DFT results

Calculations on AuCu3-type YSn3 [Pm-3m] with GGA-PBEsol yield a cell volume V of 100.2 Å³ and a number of atoms in the cell of 4.
Calculations on Zr6Al2P [P-62m] with r²SCAN yield a cell volume V (9 atoms) of 184.2 Å³.
Calculations on Ir2CoNiGe8 [I4/mmm] with GGA-PBEsol yield a unit cell volume (24 atoms) of 383.4 Å³ and a volume per atom of 15.97 Å³.
With r²SCAN, we obtain for Cd2Si2P3As [C2] a cell volume V of 350.1 Å³ and a number of atoms in the cell of 16.